Calculated properties

r2SCAN run on Cs2CuCl4 (space group Pnma) finished: elastic stiffness constant C33 = 24.2 GPa, elastic stiffness constant C44 = 1.8 GPa, elastic stiffness constant C66 = 4.1 GPa
PBEsol run on TiZr8 (space group P6/mmm) finished: elastic stiffness constant C33 = 214.3 GPa, elastic stiffness constant C44 = 31.49 GPa, polycrystalline Poisson's ratio ν (Hill average) = 0.303, longitudinal wave velocity of the polycrystalline aggregate = 4.983 km/s, polycrystalline transverse sound velocity = 2.649 km/s, Debye temperature Θ_D from the average sound velocity = 317.0 K
r²SCANh run on Cr2GaC (space group P63/mmc) finished: elastic stiffness constant C33 = 260 GPa, elastic stiffness constant C44 = 97.0 GPa, elastic stiffness constant C66 = 94.4 GPa
PBEsol run on YNi2Zn3 (space group P6/mmm) finished: elastic stiffness constant C33 = 211.3 GPa, elastic stiffness constant C44 = 60.48 GPa, unscreened plasma energy averaged over polarisation directions = 5.588 eV, in-plane Drude plasma frequency = 4.820 eV, ħω_p,c = 6.871 eV, directionally averaged resistivity–mean free path product = 9.200 10⁻¹⁶ Ω m²